DFT results

| Crystal | Symmetry | Case | Theory | Remark | Result |
|---|---|---|---|---|---|
| Mg₃Al₁₄O₂₄ | Cm | - | DFT-r2SCAN | without LO-TO splitting | top zone-centre optical mode 878 1/cm |
| KGdMnTe3 | Cmcm | - | r²SCAN+rVV10 | - | maximum spin moment within an atomic sphere 7.03 μ_B; energy by which the best altermagnetic configuration is favored over the best non-altermagnetic one -10 meV per magnetic atom |
| Zr3.75Sc1.25Si3 | P63/mcm | random alloy | DFT-r2SCAN | - | cell volume per atom 19 A^3/atom |
| HfZrSi₂O₈ | P-42m | on the lattice of HfZrTi2O8 | DFT-HSE06 | - | calculated minimum direct energy gap 2.625 eV; median optical transition energy 10.64 eV |
| BiAsS3 | Pnma | electrons | HSE06 + spin-orbit coupling | - | S (300 K, doping 1e+18 cm⁻³) -462 uV/K; S (300 K, doping 1e+19 cm⁻³) -270 uV/K; S (300 K, doping 1e+20 cm⁻³) -107 uV/K; S (300 K, doping 1e+21 cm⁻³) -21 uV/K |
| YAgSi | P-62m | - | HSE06 + spin-orbit coupling | - | intrinsic a-axis thermopower at room temperature -6 uV/K; intrinsic a-axis thermopower at 600 K 1 uV/K; intrinsic a-axis thermopower at 900 K 14 uV/K; Seebeck tensor component S_cc at room temperature without doping -30 uV/K; Seebeck tensor component S_cc at 600 K without doping -34 uV/K; Seebeck tensor component S_cc at 900 K without doping -30 uV/K |
| Ti2FeIr | P4/mmm | - | DFT-PBEsol | - | density of states N(E) averaged over approximately E_F ± 0.2 eV 0.728 states/eV per atom; average electron speed at the Fermi level 3.312 10⁵ m/s; degree of spin polarisation around E_F 39.98 %; VRH shear modulus G 85.26 GPa; Young's modulus E in the Hill approximation 226.3 GPa; elastic stiffness coefficient c11 351.9 GPa |
| Hg₃SbI₃ | Pm | - | r²SCAN+rVV10 | - | energy above the convex hull 39 meV per atom; E_coh per atom 1.57 eV/atom; density 7.00 g/cm3; E_form (SOC) -0.225 eV/atom |
| Mg₂In | Immm | - | DFT-r2SCAN | - | compression modulus 46 GPa |
| Pd₁₂AlSn₃ | P4/mmm | - | DFT-r2SCAN | - | 4d orbital population per Pd atom (occupied states) 9.3; band center ε_4d − E_F of occupied Pd states -2.70 eV; 3p orbital population per Al atom (occupied states) 1.9; band center ε_3p − E_F of occupied Al states -3.83 eV; 5s orbital population per Sn atom (occupied states) 1.4; band center ε_5s − E_F of occupied Sn states -7.46 eV |
| CaMnO2 | R-3m | - | r²SCAN+U | - | net magnetic moment μ 0.0 Bohr magnetons per atom |
| glassy Al-Hf-O (cation ratio Al:Hf = 74:26) | - | - | r²SCAN+rVV10 | a learned potential made the glass | constant-volume specific heat (harmonic approximation, 500 K) 0.603 J/(g K); constant-volume specific heat (harmonic approximation, 600 K) 0.631 J/(g K) |